First-principles data

Task: estimate the r²SCAN+rVV10 result for Ra2Te3 [P-1].
Answer: cell volume V 221.8 Å³ and number of formula units Z 1

Q: What does DFT (r2SCAN) give for Sc3C [P63/mcm]?
A: The conventional cell volume is 165.8 Å³ and the number of atoms in the cell is 8.